DFT results

Task: estimate the r²SCAN result for Na3Ca2TaO6 (space group Fddd).
Answer: cell volume (96 atoms) 1218 Å³

Q: What does r²SCAN give for CdP4 (space group P21/c)?
A: The unit cell volume (Z = 2) is 206.9 Å³.

Task: estimate the CHGNet 0.3.0 (machine-learned potential) result for B2 AuY (space group Pm-3m).
Answer: unit-cell volume 47.14 Å³, number of formula units Z 1 and volume per atom 23.57 Å³

Q: What does GGA-PBEsol give for RbBS2 (space group R-3c)?
A: The volume of the unit cell (hexagonal axes) is 1931 Å³ and the number of atoms in the cell is 72.

Task: estimate the r²SCAN result for Sn2Cs4Br3Cl9 (space group Cm).
Answer: unit cell volume 1188 Å³ and number of formula units Z 2

Task: estimate the r²SCAN result for SnPt7Pd (space group Imm2).
Answer: conventional cell volume (Z = 2) 282.6 Å³

Q: What does r²SCAN give for Cu2AgPS4 (space group Pmn21)?
A: The unit cell volume is 295.5 Å³ and the number of atoms in the cell is 16.

Task: estimate the MACE-MPA-0+D3(BJ) (machine-learned potential) result for ZnCd3TeSSe2 (space group Cm).
Answer: unit-cell volume 442.8 Å³, number of atoms in the cell 16 and volume per atom 27.68 Å³